Ag2CdGeTe4 (space group I-4), temperature: 300 by Boltzmann equation in PBEsol -> average fractional linewidth Γ/ω at room temperature from the phonon BTE with PBEsol force constants 3.85 %, interband tunnelling share of κ_lat at room temperature (Boltzmann equation, PBEsol functional) 6.17 %